Simulation summary

r²SCAN+rVV10 predicts that U₂AcTl₃Te₆ [#12] has an average volume of thallium atoms by Bader partitioning of 32.8 Å³, an average volume of actinium atoms by Bader partitioning of 27.4 Å³, an average volume of uranium atoms by Bader partitioning of 24.8 Å³ and an average volume of tellurium atoms by Bader partitioning of 44.8 Å³.
r2SCAN gives Ga₃PtRh₂ [#164] an average volume of rhodium atoms by Bader partitioning of 16.3 Å³, an average volume of platinum atoms by Bader partitioning of 18.8 Å³ and an average volume of gallium atoms by Bader partitioning of 10.8 Å³.